Calculated properties

At the r2SCAN level, Hf₂Ir [P4/mmm, tetragonal] shows a unit cell volume (Z = 2) of 113.2 Å³ and a volume per atom of 18.87 Å³.
According to PET-OMAD-S (machine-learned potential), In [I4/mmm, tetragonal] (remark: doubtful) has a unit cell volume of 51.18 Å³, a number of atoms in the cell of 2 and a volume per atom of 25.59 Å³.
According to SevenNet-0+D3(BJ) (machine-learned potential), Cl₁₆Hf₂TiZr [P1, triclinic] has a unit cell volume of 521.3 Å³ and a number of formula units Z of 1.
At the PET-MAD-S 1.6 (machine-learned potential) level, Al₂O₄Zn spinel shows a unit cell volume of 527.2 Å³ and a number of formula units Z of 8.
According to PET-MAD-S 1.6 (machine-learned potential), AuClI₂Na₄ [P1̄, triclinic] has a unit cell volume of 460.0 Å³, a number of atoms in the cell of 16 and a volume per atom of 28.75 Å³.
At the LDA level, Si₃Sn [R3m, rhombohedral] shows a unit cell volume (hexagonal axes) of 277.4 Å³ and a number of formula units Z of 3.
According to r2SCAN+rVV10, BrClSr [Pnma, orthorhombic] has a unit cell volume (12 atoms) of 324.6 Å³.
At the r2SCAN+rVV10 level, PbGe3SSe3 [Cm] shows a unit cell volume of 384.5 Å³ and a number of formula units Z of 2.
According to PBE, MgO₃Zn₂ [Imm2, orthorhombic] has a unit cell volume (Z = 2) of 147.7 Å³ and a volume per atom of 12.31 Å³.
At the r2SCAN+rVV10 level, Sr2ZnTeO6 [I4/m] shows a unit cell volume (Z = 2) of 248.6 Å³ and a volume per atom of 12.43 Å³.
According to r2SCAN, MoAl5 [P6322] has a unit cell volume (12 atoms) of 181.6 Å³.
According to PBE, AlGaN₆Sc₃Y [C2, monoclinic] has a unit cell volume (24 atoms) of 276.6 Å³.